DFT results

When monoclinic Cu2 Mg1 S3 Se1 Si1 (Cm) is calculated with Boltzmann equation in the hybrid HSE06, the fractional contribution of the wave-like channel to κ_ph at room temperature (BTE, HSE06 force constants) is 2.80 %, the lattice thermal conductivity anisotropy ratio κ_max/κ_min at room temperature (BTE, HSE06) is 1.17, the lattice thermal conductivity along the least conductive direction at room temperature (BTE, HSE06) is 4.45 W/m-K, the average frequency-normalised phonon broadening at room temperature at the HSE06 level is 2.9 % and the HSE06-BTE ⟨κ_l⟩ at room temperature is 4.92 W/m-K.